{"compound": "Sr2Ir4GaGe3", "space_group": "P-4m2", "method": "DFT-r2SCAN", "unscreened Drude plasma frequency ħω_p [eV]": 3.90, "lowest unscreened intraband plasma energy over electric-field directions [eV]": 2.73, "lowest-energy plasmon [eV]": 14.54, "Q_LSP (−ε′/ε″) at 633 nm": 0.16, "αs (opaque sample) [%]": 42, "luminous transmittance of a 10 nm thick film [%]": 28}
{"compound": "USb2O6", "space_group": "C2/m, No. 12", "system": "2D form, 2 layers", "method": "PET-OMat-S+D3(BJ) (machine-learned potential)", "cleavage energy [J/m^2]": 0.67}
{"compound": "CsVBr6", "space_group": "F-43m, No. 216", "system": "on the lattice of CsVCl6", "method": "optPBE-vdW", "calculated band gap [eV]": 0.19}
{"compound": "ScPt2Sn", "space_group": "P4/mmm", "method": "PET-OMat-S (machine-learned potential)", "elastic stiffness c11 [GPa]": 172.7, "elastic stiffness c12 [GPa]": 94.43, "elastic stiffness c13 [GPa]": 121.8, "elastic stiffness c33 [GPa]": 171.6, "elastic stiffness c44 [GPa]": 35.21}
{"compound": "Y2MgIr3Ge4", "space_group": "P-4m2, No. 115", "method": "DFT-r2SCAN", "formation energy per atom [eV atom⁻¹]": -0.74}
{"compound": "K2Mo3O10 (potassium trimolybdate)", "space_group": "C2/c, No. 15", "method": "DFT-r2SCAN", "3p orbital population per K atom (occupied states)": 6.0, "band center ε_3p − E_VBM of occupied K states [eV]": -10.66, "4d orbital population per Mo atom (occupied states)": 3.4, "band center ε_4d − E_VBM of occupied Mo states [eV]": -3.57, "2p orbital population per O atom (occupied states)": 4.7, "band center ε_2p − E_VBM of occupied O states [eV]": -1.90}
{"compound": "SrPd2Ga2", "space_group": "P4/nmm, No. 129", "method": "DFT-r2SCAN", "atomic volume [Å³/atom]": 19.9}
{"compound": "La5PtZn2", "space_group": "Pbam, No. 55", "method": "DFT-r2SCAN", "electric field gradient Vzz at Zn [×10²¹ V/m²]": -1.96, "EFG asymmetry parameter η at the Zn site": 0.88, "Zn quadrupolar coupling constant CQ (absolute value) [MHz]": 5.79, "highest Zn NQR frequency [MHz]": 1.56}
{"compound": "Ta2Ir5RuGe4", "space_group": "I4/mmm", "system": "+2.4% biaxial strain in the (001) plane, other dimensions held", "method": "mBEEF", "density of states within about 0.4 eV of the Fermi energy [states/eV per atom]": 0.541}
{"compound": "PbPdBr6", "space_group": "C2/c, No. 15", "method": "r²SCAN+rVV10", "6s orbital population per Pb atom (occupied states)": 2.0, "band center ε_6s − E_VBM of occupied Pb states [eV]": -6.51, "6p orbital population per Pb atom (occupied states)": 1.3, "4d orbital population per Pd atom (occupied states)": 8.5, "band center ε_4d − E_VBM of occupied Pd states [eV]": -3.48, "4p orbital population per Br atom (occupied states)": 5.2}
{"compound": "Ba2SmOsO6", "space_group": "Fm-3m, No. 225", "method": "DFT-HSE06", "clamped-ion dielectric permittivity ε(∞)": 4.78, "refractive index": 2.19, "Δn": 0.000, "normal-incidence reflectance below the band gap": 0.139, "αel [Å³ per formula unit]": 20.2}
{"compound": "Y2Pt6Si", "space_group": "C2/m", "method": "DFT-r2SCAN", "second-order elastic constant C11 [GPa]": 297, "second-order elastic constant C12 [GPa]": 125, "second-order elastic constant C13 [GPa]": 124, "second-order elastic constant C22 [GPa]": 306, "second-order elastic constant C23 [GPa]": 129, "second-order elastic constant C33 [GPa]": 250}